DFT results

silver telluride Ag2Te3 (Immm) | r2SCAN+rVV10 | interband ε_2 at 0.5 eV 44 | interband ε_2 at 0.75 eV 32 | interband ε_2 at 1 eV 12 | interband ε_2 at 1.25 eV 6.6 | interband ε_2 at 1.5 eV 4.6 | interband ε_2 at 2 eV 2.3
C5H11NO (P21/c) | r2SCAN+rVV10 | energy above the convex hull 50 meV/atom | cohesive energy 4.31 eV per atom | mass per unit volume 1.18 g/cc
potassium yttrium vanadium bromide KYVBr6 (P-31c) | r2SCAN with spin–orbit coupling | magnetocrystalline anisotropy coefficient 0.0039 MJ/m³ | magnetic anisotropy ΔE 0.0073 meV per magnetic atom | spin part of the magnetisation 0.12 T
cobalt aluminum germanide Co2AlGe2 (P-3m1) | DFT-PBEsol | lowest zone-center optical phonon frequency (negative if imaginary) 151.6 1/cm | phonon-limited basal-plane resistivity at 300 K 10.52 μΩ·cm | ρ_ph(300 K) along c 15.20 μΩ·cm | λ 0.177 | electron mean free path at 300 K 14.45 nm
cesium gadolinium copper sulfide CsGd2Cu3S5 (Cmcm) | DFT-r2SCAN | magnetization M 0.00 μB per atom
ScNiZnAl intermetallic (F-43m) | DFT-r2SCAN | shear elastic modulus 53.3 GPa | Young's modulus 139 GPa | Poisson's ratio 0.31 | mass per unit volume 5.56 g/cc | modulus of hydrostatic compression 120 GPa | elastic anisotropy (universal index) 0.90
lanthanum germanide La3Ge5 (Cmcm) | DFT-r2SCAN | lanthanum 5d density of states at the Fermi energy per eV per lanthanum atom 0.68 | lanthanum 4f density of states at the Fermi energy per eV per lanthanum atom 0.19 | germanium 4s density of states at the Fermi energy per eV per germanium atom 0.065 | germanium 4p density of states at the Fermi energy per eV per germanium atom 0.39
CaHfZn2 intermetallic (P4/mmm) | DFT-r2SCAN | average interband ε₂ between 800 and 2500 nm 23
copper magnesium tin selenide Cu2MgSnSe4 (I-4), bands: hse06, direction: fastest, kelvin: 300, field: 100, length: 50, height: 0.7 | ensemble Monte Carlo (on r2SCAN's valleys corrected by HSE06, with an input set by hand) (remark: with an input chosen by hand) | maximum electron drift velocity 1.50 10⁷ cm/s | field required for 90% of maximum electron velocity 9.2 kV/cm | field E_p at the maximum of the electron velocity-field characteristic 13 kV/cm | electron velocity roll-off from the peak field E_p to 2E_p 25 % | electron drift velocity at 100 kV/cm 0.61 10⁷ cm/s | ensemble-averaged electron energy at a field strength of 100 kV/cm 0.742 eV
B2 PdLi | DFT-r2SCAN | unscreened intraband plasma energy 7.21 eV | lowest plasmon excitation energy 7.80 eV | interband threshold energy E_ib 1.09 eV | plasmonic FOM (−Re ε/Im ε) at 633 nm 0.38 | solar absorptance of an opaque sample 33 % | visible light transmission (VLT) through a 10 nm film 31 %
Bi2La2TeSe (P4mm) | DFT-HSE06 | calculated band-gap energy (incl. SOC) 0.00 eV
VScNO (P4/mmm) | mTASK | magnetization M 0.00 μB per atom
Ti3PdIn4 intermetallic (P4/mmm) | DFT-r2SCAN | V_zz(Pd) 5.31 ×10²¹ V/m² | palladium electric field gradient (EFG) asymmetry parameter 0.00 | unsigned quadrupole coupling constant (QCC) of Pd 84.8 MHz | position of the highest-frequency peak in the palladium NQR spectrum 25.4 MHz
Sr3Al2Sb4 (C2/c) | r2SCAN+rVV10 | elastic constant C44 19.7 GPa | elastic constant C55 20.0 GPa | elastic constant C66 24.2 GPa | elastic constant C15 -0.6 GPa | elastic constant C25 2.9 GPa | elastic constant C35 -8.0 GPa
lithium manganese bromide Li5MnBr8 (Cmmm) | DFT-HSE06 | calculated E_g 1.21 eV
Sc2PdCu intermetallic (P4/mmm) | DFT-r2SCAN | ΔE_f -0.61 eV per atom
SrNi3Ir2 intermetallic (Cmcm) | DFT-r2SCAN | number of electrons in occupied 3d states per Ni atom 8.8 | nickel 3d band centre (filled states only, Fermi level at zero) -1.91 eV | number of electrons in occupied 5d states per Ir atom 8.1 | iridium 5d band centre (filled states only, Fermi level at zero) -3.39 eV
bismuth copper oxide Bi2CuO4 (I4cm), T = 300 K | DFT-r2SCAN | median heat-carrier MFP 44 nm | median speed of heat-carrying phonons 2.1 km s⁻¹ | median lifetime of the phonons responsible for heat conduction 22 ps
nickel rhodium boride NiRhB (Fdd2) | DFT-r2SCAN | real dielectric function ε_1(633 nm) -2.0 | ε_2 at 633 nm 18
C8H10Br3Cu2NO2 (P-1) | r2SCAN+rVV10 | bulk modulus B 17 GPa
orthorhombic YScO3(001) covered by tetragonal CuAlS2(101) | r2SCAN+rVV10 with HSE06 band edges | valence-band offset (film minus the substrate) 2.62 eV | conduction-band offset (film minus the substrate) -0.55 eV
NpCl2F2 (P-1) | DFT-HSE06 | calculated E_g 3.30 eV
CoSrSbO5 (C2/c) | r2SCAN+U | unsigned quadrupole coupling constant (QCC) of Co 153 MHz | position of the highest-frequency peak in the cobalt NQR spectrum 32.1 MHz | V_zz(Sb) 2.14 ×10²¹ V/m² | antimony electric field gradient (EFG) asymmetry parameter 0.31 | unsigned quadrupole coupling constant (QCC) of Sb 28.1 MHz | position of the highest-frequency peak in the antimony NQR spectrum 8.27 MHz
MgNbRhZn intermetallic (F-43m) | DFT-r2SCAN | interband ε_2 at 3 eV 10 | interband ε_2 at 5 eV 9.2
Ti5VFe4 (P4/mmm) | DFT-r2SCAN | bulk modulus B 177 GPa
BaAlSn3 intermetallic (I4mm) | PET-MAD, harmonic, on a structure that the potential relaxed and DFT didn't | lowest Γ-point optical phonon frequency from a machine-learned potential (negative if imaginary) 45 1/cm | MLIP highest zone-center phonon frequency without the non-analytical correction 250 1/cm | MLIP-predicted frequency of the softest cell-doubling mode (negative for an unstable mode) 20 1/cm | most negative phonon frequency (MLIP, 0 if no imaginary modes) 0 1/cm | phonon ω_max (MLIP) 253 1/cm | ⟨ω_ph⟩ (ML potential) 102 1/cm
Gd2Si0.25Ge0.75O5 (P21/c), randomly mixed alloy | DFT-r2SCAN | site-averaged size of the atomic-sphere spin moment on gadolinium 6.86 μ_B
AgBa2SbO6 (100) surface (I4/m), film 11.2 angstroms in thickness | DFT (LDA) | conduction band minimum below the vacuum level 5.65 eV
LiAlSn2O6 (R3) | DFT-PBEsol | Voigt–Reuss–Hill shear modulus 89.82 GPa | Hill-averaged Young's modulus 222.4 GPa | C11 283.6 GPa | C12 101.6 GPa | C13 69.95 GPa | C33 233.7 GPa
PrPdZn intermetallic (P-62m) | DFT-r2SCAN | number of electrons in occupied 5d states per Pr atom 2.4 | praseodymium 5d band centre (filled states only, Fermi level at zero) -2.24 eV | number of electrons in occupied 4d states per Pd atom 9.3 | palladium 4d band centre (filled states only, Fermi level at zero) -3.41 eV | number of electrons in occupied 3d states per Zn atom 10 | zinc 3d band centre (filled states only, Fermi level at zero) -7.25 eV
a-Sb20Se14Te66 | r2SCAN+rVV10 | mass density ρ_m 5.707 g/cc | Young's modulus 20.179 GPa | average CN 2.477 | average nearest-neighbor bond length 2.821 Å | formation energy 0.029 eV per atom
Pt8NiPd (P4/m), -1.6% biaxial strain in the (001) plane | HSEsol (remark: doubtful) | strain-induced change in total energy 6.779 meV/atom | mean in-plane stress σ_∥ (positive = tensile) -4.684 GPa